Computed values

When Sr4OCl6 (P63mc) is calculated with r2SCAN+rVV10 and r2SCAN, the largest longitudinal piezoelectric stress constant is 0.21 C m⁻², the maximum d33 over all directions is 5.3 pC/N, the max. piezo charge constant d (shear mode) is 6.8 pC/N, the magnitude of the hydrostatic piezoelectric coefficient dh is 1.2 pC/N, the largest longitudinal open-circuit electric field per unit uniaxial stress is 77.6 mV m/N and the maximum k_t² is 1.0 %.
We ran r²SCAN on koechlinite (MoBi2O6) and found that its largest longitudinal piezoelectric stress constant is 3.63 C m⁻², its maximum d33 over all directions is 45.2 pC/N, its max. piezo charge constant d (shear mode) is 77.5 pC/N, its magnitude of the hydrostatic piezoelectric coefficient dh is 46.9 pC/N, its largest longitudinal open-circuit electric field per unit uniaxial stress is 96.0 mV m/N and its maximum k_t² is 33.7 %.
When Cd2HgMgS4 (I-42m) is calculated with r2SCAN+rVV10 and r2SCAN, the largest longitudinal piezoelectric stress constant is 0.46 C m⁻², the maximum d33 over all directions is 9.3 pC/N, the max. piezo charge constant d (shear mode) is 16.3 pC/N, the magnitude of the hydrostatic piezoelectric coefficient dh is 0.0 pC/N, the largest longitudinal open-circuit electric field per unit uniaxial stress is 97.6 mV m/N and the maximum k_t² is 2.5 %.
We ran r2SCAN+U and HSE06 on TaNiO4 (I41md) and found that its largest longitudinal piezoelectric stress constant is 1.63 C m⁻², its maximum d33 over all directions is 4.0 pC/N, its max. piezo charge constant d (shear mode) is 3.1 pC/N, its magnitude of the hydrostatic piezoelectric coefficient dh is 4.8 pC/N, its largest longitudinal open-circuit electric field per unit uniaxial stress is 16.1 mV m/N and its maximum k_t² is 2.8 %.